Calculated properties

r2SCAN+rVV10 predicts that SrSbS2Cl (Pnma) has a cell volume (Z = 4) of 523.4 Å³.
HSE06 gives Cu₂BeS₂ (C222) a volume of the unit cell of 162.4 Å³ and a number of atoms in the cell of 10.
PBEsol gives InAlB₂N₄ (P3m1) a cell volume V (8 atoms) of 73.87 Å³ and a volume per atom of 9.234 Å³.
vdW-DF gives HgMg2S3 (P3m1) a volume of the unit cell (6 atoms) of 151.4 Å³.